crystal, symmetry, theory, electronic specific-heat coefficient γ [mJ/(mol K²)]
LuRu, Pm-3m, PBEsol+DMFT, 4.000